[r²SCAN+rVV10] Ni12ZnSb3 (No. 123), Ni-site Ag (site 3 of 5), doped with 8.33% silver: DOS within ~0.4 eV of EF = 0.734 states/eV per atom
[HSE06] Au3In4Sb2 (P3m1), neutral Sb vacancy (10-fold site), 36-atom cell: DOS within ~0.4 eV of EF = 0.320 states/eV per atom
[r²SCAN+SOC] ScHfZr2N4 (No. 10), neutral Sc-site vacancy, 32-atom simulation cell: DOS within ~0.4 eV of EF = 0.248 states/eV per atom
[r²SCAN+D3(BJ)] In3B3N4P2 (No. 38), pressure: 5 GPa (remark: doubtful): DOS within ~0.4 eV of EF = 0.183 states/eV per atom
[PBEsol] Y2PtCu4Ga3 (No. 115), Y-site Zr, 1 out of 8: DOS within ~0.4 eV of EF = 0.537 states/eV per atom
[HSE12s] TaN (No. 194): DOS within ~0.4 eV of EF = 0.123 states/eV per atom
[r²SCAN+D4] Al2PBi (No. 166): DOS within ~0.4 eV of EF = 0.364 states/eV per atom
[rMGGAC] NbPdSi (No. 62), under uniaxial strain of +2% in the [100] direction: DOS within ~0.4 eV of EF = 0.520 states/eV per atom
[optB88-vdW] SrRh6GeAs3 (P-6m2), Sb substituting for As, 1 in 9: DOS within ~0.4 eV of EF = 0.474 states/eV per atom
[PBEsol] TiMnV4Mo2 (Pmmm), 1 + 1 superlattice: DOS within ~0.4 eV of EF = 1.075 states/eV per atom
[LDA] MnCo2Ge (Fm-3m): DOS within ~0.4 eV of EF = 0.500 states/eV per atom, electron spin polarization in an energy window around EF = 26.21 %, largest on-site spin moment = 2.914 μB, spin-orbit-induced magnetic anisotropy energy (positive for an easy axis) = 0.000 meV atom⁻¹, magnetocrystalline anisotropy energy per unit volume (positive values favor an easy axis) = 0.000 MJ/m³, μ_orb of the most magnetic element = 0.018 μB; vs measured: ordered moment 3.6 μB (L21, for Mn)
[HSE06] Y2RuPt3Ga4 (P-4m2), neutral Ru vacancy, 40-atom cell: DOS within ~0.4 eV of EF = 0.393 states/eV per atom
[vdW-DF3-opt2] ScPdSn (P-62c), Cd substituting for Pd (10-fold site), 1 in 12 (remark: doubtful): DOS within ~0.4 eV of EF = 0.410 states/eV per atom
[HSE06] HfTaIn4 (No. 123): DOS within ~0.4 eV of EF = 0.372 states/eV per atom, highest Γ-point phonon frequency of the simulation cell = 170.9 1/cm, alloy formation enthalpy from the P4/mmm parent compounds HfIn2 and TaIn2 = -4.104 meV atom⁻¹
[PBEsol] WInO4 (P21/c): DOS within ~0.4 eV of EF = 0.393 states/eV per atom
[PBEsol] PtGaSi (No. 129), neutral Pt-on-Si antisite defect, 24-atom simulation cell: DOS within ~0.4 eV of EF = 0.375 states/eV per atom
[HSE06] Zr4MoGe3 (No. 140): DOS within ~0.4 eV of EF = 0.403 states/eV per atom
[HSE06] CoPd2PtGe8 (C2): DOS within ~0.4 eV of EF = 0.256 states/eV per atom
[PBEsol] Pt2CuAl (No. 123), Pt-site Zn, 1 out of 16: DOS within ~0.4 eV of EF = 0.213 states/eV per atom
[PBEsol] Cr5Ge3C (No. 193), C-site B, doped with 25% boron: DOS within ~0.4 eV of EF = 0.960 states/eV per atom, electron spin polarization in an energy window around EF = -0.27 %, total magnetic moment per cell = 13.7 μB, largest on-site spin moment = 0.737 μB
[r²SCAN+SOC] ScTiPbN (No. 186): DOS within ~0.4 eV of EF = 0.534 states/eV per atom
[LDA] ScSe (No. 194): DOS within ~0.4 eV of EF = 0.452 states/eV per atom
[vdW-DF-cx] 1T-TiSe2, Se-site O, 1 out of 18: DOS within ~0.4 eV of EF = 0.310 states/eV per atom
[r2SCAN] CaMn6As4 (No. 187), neutral Ca-on-As antisite defect (9-fold site), 33-atom simulation cell (remark: not the ground state): DOS within ~0.4 eV of EF = 0.605 states/eV per atom, electron spin polarization in an energy window around EF = -25.10 %, total magnetic moment per cell = 59.22 μB, largest on-site spin moment = 3.666 μB